Calculated properties

We ran r2SCAN+rVV10 on glassy TiO2-ZrO2 (molar ratio 71:29) (remark: a learned potential made the glass) and found that its harmonic lattice specific heat C_V at 500 K is 0.713 J/(g K) and its harmonic lattice specific heat C_V at 600 K is 0.740 J/(g K).

We ran r2SCAN with HSE06 band edges on the V_P defect in SnCd2SiP4 [#82] and found that its emission FWHM at 300 K for electron capture in charge state +1 is 0.32 eV.